Computed values

According to r2SCAN, ZrAuZn2 (space group Cmcm) has a net magnetic moment of 0.00 μB/formula unit.